| Formula | Symmetry | Case | Method | Remark | Highest optical phonon frequency at Γ [cm⁻¹] |
|---|---|---|---|---|---|
| Tl2Cu2SnS4 | Ibam, orthorhombic | - | r2SCAN | without LO-TO splitting | 345 |
| In5AlP4Bi2 | P3m1, trigonal | - | r2SCAN | without LO-TO splitting | 414 |
| SnPAsO6 | P312, trigonal | - | MACE-MPA-0 (machine-learned potential) | without LO-TO splitting | 724 |
| Mg6SiO8 | Fm-3m, cubic | - | r2SCAN | without LO-TO splitting | 664 |
| zinc hydrogen sulfate (Zn(HSO4)2) | P2_1/c, monoclinic | - | r2SCAN | without LO-TO splitting | 3255 |
| RbRh3O6 | C2/m, monoclinic | - | PET-OMat-S (machine-learned potential) | without LO-TO splitting | 535 |
| GaAl3AsSb3 | Amm2, orthorhombic | at a pressure of 4 GPa | HSE06 | without LO-TO splitting | 377 |
| C12H4I4O2S4 | P-1, triclinic | at a pressure of 8 GPa | optPBE-vdW | without LO-TO splitting | 3195 |
| La2Pt2Hg | Immm, orthorhombic | with the lattice vectors of La2Pt2Zn | HSE06 | without LO-TO splitting | 162 |
| Sb2SSeTe | P2_1/m, monoclinic | - | r2SCAN+D3(BJ) | without LO-TO splitting | 266 |
| B3PAsSb | P3m1, trigonal | - | MACE-MPA-0 (machine-learned potential) | without LO-TO splitting | 585 |
| TaGeSe2 | P6_3/mmc, hexagonal | - | HSE06 | without LO-TO splitting | 293 |
| CdMg4SSe4 | Imm2, orthorhombic | - | PBEsol | without LO-TO splitting | 348 |
| Sc2PBi | P6_3/mmc, hexagonal | at a pressure of 1.5 GPa | PBEsol | without LO-TO splitting | 348 |
| Sn2Pb3Si3 | Cmm2, orthorhombic | - | LDA | without LO-TO splitting | 384 |
| 1T-manganese diselenide | P-3m1, trigonal | - | vdW-DF-cx | without LO-TO splitting | 284 |